Computed values

formula, space group, theory, result
Ti₂CrN₃, P-3m1, PET-OMat-S (machine-learned potential), volume of the conventional unit cell (Z = 1) 55.90 Å³
Fe₂Ni, Cmme, GGA-PBEsol, unit cell volume 129.4 Å³; number of atoms in the cell 12